{"formula": "AuGa12Y4", "sg": "Im-3m", "xc": "r2SCAN", "ΔH_f [eV per atom]": -0.59}
{"formula": "BLuPt2", "sg": "P6222", "xc": "r2SCAN with the coupling to phonons", "linear specific heat coefficient at the r2SCAN level [mJ/(mol K²)]": 2.55}
{"formula": "B2InNiO6", "sg": "P-1", "xc": "HSE06", "theoretical energy band gap [eV]": 2.05}
{"formula": "As2CuReV2", "sg": "Imma", "xc": "HSEsol", "remark": "doubtful: the cell and its end members may not have kept one structure", "excess enthalpy over a mechanical mixture of P4/nmm VCuAs and P4/nmm VReAs [meV per atom]": -75.20}
{"formula": "YbMg2Bi2", "sg": "P-3m1", "case": "(0001) surface, ending in Mg over Bi", "xc": "r2SCAN+rVV10", "surface energy σ [J/m^2]": 0.65}
{"formula": "C", "sg": "Fd-3m", "case": "Al–Al complex (Al_C–Al_C)", "xc": "r2SCAN", "minimum energy found with respect to the nearest pair for charge -2 and defect–defect distance 2.52 Å [eV]": -3.20, "minimum energy found with respect to the nearest pair for charge -2 and defect–defect distance 2.95 Å [eV]": -3.38, "minimum energy found with respect to the nearest pair for charge -2 and defect–defect distance 3.56 Å [eV]": -3.16}
{"formula": "MgO6Sn5", "sg": "P4mm", "case": "ε_biax = +2% in the (001) plane", "xc": "HSE06@PBE", "theoretical energy band gap [eV]": 1.25}
{"formula": "Ca3PdPt8", "sg": "R-3m", "xc": "r2SCAN", "⟨ε_2^inter⟩ (800–2500 nm)": 46}
{"formula": "defect chalcopyrite Al2CdTe4", "sg": "I-4", "case": "Al-on-Cd antisite defect, under the most favorable growth conditions for the defect", "xc": "r2SCAN+rVV10 with HSE06 band edges", "defect formation energy at mid-gap [eV]": 0.08}
{"formula": "O6RuSr2Ta", "sg": "C2/m", "xc": "r2SCAN", "EFG V_zz (Sr) [×10²¹ V/m²]": -1.66, "Sr quadrupolar asymmetry parameter η_Q": 0.62, "absolute value of eQV_zz/h at the strontium nucleus [MHz]": 12.2, "highest-frequency Sr NQR line [MHz]": 1.97, "EFG V_zz (Ru) [×10²¹ V/m²]": -8.78, "Ru quadrupolar asymmetry parameter η_Q": 0.40}
{"formula": "As3Ca2InPd4", "sg": "P-4m2", "xc": "r2SCAN", "wavelength of the reflectance dip [nm]": 420, "reflectivity at the dip [%]": 29}
{"formula": "SrGe2S5", "sg": "Fd-3m", "xc": "r2SCAN+rVV10", "absolute value of eQV_zz/h at the germanium nucleus [MHz]": 25.1, "highest-frequency Ge NQR line [MHz]": 4.18}
{"formula": "ZnFeSnO4", "sg": "P4122", "xc": "r2SCAN+U", "largest sphere-integrated spin magnetic moment [μ_B]": 3.34, "average spin splitting in the highest 1 eV of occupied states [eV]": 0.003, "average spin splitting within 1 eV above the conduction band minimum [eV]": 0.003, "relative energy of the lowest-lying non-altermagnetic spin structure (lowest altermagnet taken as zero) [meV per magnetic atom]": -0.3}
{"formula": "La3NiAlS7", "sg": "P63", "case": "(11-20) surface, ending in half a plane of S over half a plane of Ni2Al2S2, half a plane of S and La, from the bulk band edges", "xc": "r2SCAN", "surface electron affinity (EA) [eV]": 4.05}
{"formula": "Mg2MoO6Ta", "sg": "R3", "case": "600 K", "xc": "r2SCAN+U", "phonon thermal conductivity [W/(m K)]": 4.3, "κ_L (isotopically pure) [W/(m K)]": 4.3, "κ_lat (grain size 100 nm) [W/(m K)]": 3.1, "lattice thermal diffusivity α_L [mm²/s]": 1.2, "volumetric specific heat at constant volume [MJ/(m³ K)]": 3.45, "anharmonic phonon line width in % of frequency (heat-capacity-weighted average)": 3.9}
{"formula": "melt-quenched amorphous SiCNH (atomic ratio Si:C:N:H = 23:20:31:26, density 2.621 g/cm³)", "xc": "r2SCAN+rVV10", "remark": "a learned potential made the glass; this method failed its lab check; its conductivities tend to be low", "k_AF (T = 600 K) [W/(m K)]": 1.47}
{"formula": "Ti2ON2", "sg": "P1", "xc": "r2SCAN", "energy separation between the two highest valence bands [eV]": 0.04}
{"formula": "m-O2Zr", "case": "F–Mg complex (F_i–Mg_Zr)", "xc": "HSE06", "remark": "Mg_Zr–F_i(-1) can rearrange into a lower defect; Mg_Zr–F_i can rearrange into a lower defect; F_i can rearrange into a lower defect", "binding energy E_b for Mg_Zr^{×} + F_i′ → (Mg_Zr–F_i)′ (> 0 is attractive) [eV]": 1.51}
{"formula": "Cmcm Sr2Ta2O7(010) on I-42d CuInSe2(110)", "xc": "r2SCAN+rVV10", "ideal work of separation [J/m^2]": 0.67, "minimum distance across the interface d_min [Å]": 2.14, "interface dipole barrier [eV]": -1.35}
{"formula": "Sr3MnNb2O9", "sg": "P-3m1", "xc": "r2SCAN with spin–orbit coupling", "magnetic anisotropy constant K [MJ/m³]": 0.0078, "E_MAE [meV per magnetic atom]": 0.0097}
{"formula": "AgGaSiS4", "sg": "I-4", "case": "Ga on Ag's site, in the growth that favours it most", "xc": "r2SCAN with HSE06 band edges", "energy of formation for net charge -4 with the electron chemical potential at the VBM [eV]": 15.54}
{"formula": "rhombohedral RbSmS2(10-14) covered by hexagonal NbSe2(0001)", "xc": "r2SCAN+rVV10", "remark": "this method failed a lab check: work of separation", "ideal work of separation [J/m^2]": 0.41}
{"formula": "Fe2CoAl", "sg": "Immm", "case": "(010) surface", "xc": "r2SCAN", "work function φ [eV]": 4.90}
{"formula": "O4Sc4SiSn", "sg": "Cmmm", "xc": "HSE06", "remark": "doubtful: the cell and its end members may not have kept one structure", "excess enthalpy over a mechanical mixture of I4/mmm Sc2SnO2 and I4/mmm Sc2SiO2 [meV per atom]": 4.026}